{"formula": "FeAl6(111) slab", "sg": "Cmcm", "case": "terminated by Al over Al and Al", "xc": "DFT (r2SCAN)", "work function [eV]": 4.32}
{"formula": "Sc6Rh5Ge(001) slab", "sg": "Immm", "case": "6.8 Å slab", "xc": "DFT-PBEsol", "work function [eV]": 3.97}
{"formula": "ZrPt3Al2", "sg": "P63/mmc", "case": "(0001) surface, ending in Pt over Al", "xc": "DFT (r2SCAN)", "work function [eV]": 4.45}
{"formula": "AgMnSe2(11-20) slab", "sg": "P-3m1", "case": "7.5 Å slab", "xc": "r2SCAN+rVV10", "work function [eV]": 5.36}
{"formula": "Sr4Bi3", "sg": "I-43d", "case": "(310) surface, ending in SrBi2 over 2 Sr", "xc": "r2SCAN+rVV10", "work function [eV]": 3.61}
{"formula": "PtAg2Cu3(11-20) slab", "sg": "R3m", "case": "4.1 Å slab", "xc": "DFT (r2SCAN)", "work function [eV]": 4.51}
{"formula": "B2 thorium monoselenide(110) slab", "case": "10.2 Å slab", "xc": "HSEsol", "work function [eV]": 2.31}
{"formula": "Zr3Pd4", "sg": "R-3", "case": "(14-50) surface, ending in Pd over Zr", "xc": "DFT (r2SCAN)", "work function [eV]": 3.99}
{"formula": "V2Fe4BeSi", "sg": "P4/mmm", "case": "(113) surface, no spin", "xc": "DFT (r2SCAN)", "work function [eV]": 4.46}
{"formula": "V3Mo3Sb2(11-20) slab", "sg": "R32", "case": "terminated by 2 Mo over VMo", "xc": "DFT (r2SCAN)", "work function [eV]": 4.12}
{"formula": "Pd3Se(100) slab", "sg": "I-4", "case": "12.6 Å slab", "xc": "hybrid DFT (HSE06)", "remark": "doubtful: the cells may differ in a second way, such as a distortion that only some of them made, so their differences needn't come from the stated change", "work function [eV]": 5.16}
{"formula": "YAlSi(110) slab", "sg": "I41md", "case": "7.2 Å slab", "xc": "DFT (r2SCAN)", "work function [eV]": 3.90}